Computed values

With r²SCAN, we obtain for Sc₄SnC₂S (space group P-6m2) a reflectance (450 nm) of 38 %, a reflectance (550 nm) of 46 %, a reflectance (633 nm) of 47 % and a reflectance (650 nm) of 46 %.

Calculations on intermetallic Ti₃NbPd (space group C2/m) with r²SCAN yield a reflectance (450 nm) of 51 %, a reflectance (550 nm) of 54 %, a reflectance (633 nm) of 59 % and a reflectance (650 nm) of 59 %.

With r²SCAN, we obtain for the bismuth iridium sulfide BiIr₄S₈ (space group C2/m) a reflectance (450 nm) of 45 %, a reflectance (550 nm) of 45 %, a reflectance (633 nm) of 44 % and a reflectance (650 nm) of 43 %.

Calculations on intermetallic Sr₃Cu₄Ag₂ (space group C2/m) with r²SCAN yield a reflectance (450 nm) of 52 %, a reflectance (550 nm) of 57 %, a reflectance (633 nm) of 57 % and a reflectance (650 nm) of 57 %.